SrCaSn2 (space group P4/mmm) was studied in r²SCAN, where its imaginary part of the interband dielectric function at 3 eV equals 9.9 and its imaginary part of the interband dielectric function at 5 eV equals 6.2.

Within r²SCAN, L12 Ni$_{3}$In is found to have an ε$_{1}$ at 633 nm of -15 and an ε$_{2}$ at 633 nm of 19.

Within r2SCAN+rVV10, ordered W$_{0.5}$Mo$_{0.5}$Te$_{2}$ (space group Cmm2) is found to have a 5d orbital population per W atom (occupied states) of 5.2, a DOS-weighted average of E − E$_{VBM}$ over occupied W 5d states of -2.40 eV, a 4d orbital population per Mo atom (occupied states) of 5.5, a DOS-weighted average of E − E$_{VBM}$ over occupied Mo 4d states of -2.22 eV, a 5s orbital population per Te atom (occupied states) of 1.8 and a DOS-weighted average of E − E$_{VBM}$ over occupied Te 5s states of -11.31 eV.

Within r²SCAN, Nb$_{2}$Cr$_{3}$Fe (space group R-3m) (remark: metallic, and in good metals electrons carry most of the heat) is found to have a K/μ of 2.74, a longitudinal acoustic velocity of 6.34 km s⁻¹, a shear-wave speed c$_{s}$ of 3.14 km s⁻¹, an average sound velocity of 3.53 km s⁻¹, a T$_{D}$ of 438 K and a minimum lattice contribution to the thermal conductivity of 1.2 W/m·K.

BiMnVO$_{5}$ (space group P-1) (temperature: 300, mass of: Bi, mass: 55.0) was studied in Boltzmann equation in r2SCAN+U, with Bi's mass set to 55 (remark: without scattering by spins), where its κ$_{l}$,avg (300 K, BTE, r2SCAN+U, mass of one element modified) equals 3.86 W/m·K, its maximum directional κ$_{lat}$ at T = 300 K from the phonon BTE with r²SCAN+U force constants and an artificial mass for one element equals 4.60 W/m·K, its r2SCAN+U BTE phonon thermal conductivity κ$_{ph}$ in the direction of poorest heat conduction at 300 K, with one element's atomic mass changed equals 2.76 W/m·K, its κ$_{L}$,max/κ$_{L}$,min at 300 K with the mass of one element modified (r²SCAN+U, BTE) equals 1.67, its average isotopically pure lattice thermal conductivity at 300 K (BTE, r2SCAN+U, atomic mass of one element modified) equals 3.86 W/m·K and its r²SCAN+U phonon BTE thermal conductivity in the a direction at 300 K with a modified mass for one atomic species equals 4.14 W/m·K.

Within r²SCAN, La$_{4}$CTe (space group C2/c) is found to have a distance between the nearest lanthanum and carbon atoms of 2.57 Å and a distance between the nearest lanthanum and tellurium atoms of 3.26 Å.

CsRb$_{2}$Ba$_{2}$Br$_{7}$ (space group Imm2) was studied in r2SCAN+rVV10 shifted to the HSE06 gap, where its refractive index extrapolated to infinite wavelength equals 1.62, its high-frequency dielectric constant equals 2.64, its n at 589 nm equals 1.65, its long-wavelength birefringence equals 0.005, its Δn(589 nm) equals 0.006 and its Abbe's number equals 34.

Interstitial H in Ba2SiTe4 (space group P21/m) was studied in r2SCAN+rVV10, against HSE06's band edges, where its depth of the deepest CTL from the closest band edge equals 0.88 eV, its donor ionization energy equals 0.88 eV, its acceptor level above the VBM equals 0.89 eV and its ΔE$_{form}$(H_i, q = +1) at the VBM equals 0.75 eV.

Within PBEsol+DMFT, Fe3DyB2 (space group P6/mmm) ([11-20]–[0001] shear strain: +6.75%) (remark: 4f levels left out) is found to have a theoretical E$_{g}$ of 0.0 eV.

BaAlSn3 (space group I4mm) was studied in r²SCAN, where its heat of formation equals -0.4 eV atom⁻¹.

ordered La$_{2}$Sn$_{0.5}$Ge$_{0.5}$ (space group P2$_{1}$/m) was studied in r²SCAN, where its C11 equals 67.1 GPa, its C12 equals 22.2 GPa, its C13 equals 31.7 GPa, its C22 equals 78.6 GPa, its C23 equals 35.3 GPa and its C33 equals 96.1 GPa.

Within r2SCAN+SOC, MnSnTe$_{4}$ (space group P2/m) is found to have an orbital moment μ$_{L}$ of Mn for b-axis magnetisation of 0.055 μ_B.

Within r2SCAN+rVV10, C$_{18}$H$_{16}$O$_{4}$ (space group P2$_{1}$) is found to have a theoretical E$_{g}$ of 2.5 eV.

A N-for-O substitution in Ag$_{2}$Ta$_{4}$O$_{11}$ (space group R-3c) (36f site at (0.03, 0.28, 0.53), in equilibrium with the host's decomposition products) was studied in r2SCAN with HSE06 band edges, where its midgap formation energy equals 4.18 eV.

Within r2SCAN+U, MgMn5O7F (space group R3m) is found to have a theoretical E$_{g}$ of 1.1 eV.

Within r2SCAN with HSE06 band edges, an interstitial H atom in Tm$_{3}$B$_{5}$O$_{12}$ (space group Pmna) (at the chemical potential limit most favorable to the defect) is found to have an E$_{form}$ at the VBM (q = +1) of -2.42 eV and an E$_{form}$ at the VBM (q = -1) of 7.65 eV.